Computed values

siderite (iron carbonate) by DFT (PBEsol) -> conventional cell volume (hexagonal axes, Z = 6) 280.4 Å³
hexagonal CsRuO3 (P-6m2) by r2SCAN meta-GGA -> conventional cell volume (10 atoms) 180.1 Å³, volume per atom 18.01 Å³